Calculated properties

tetragonal dysprosium disulfide in P4/nmm was studied in DFT-r2SCAN, where its ε1 at 633 nm equals -0.45 and its ε2 at 633 nm equals 1.3.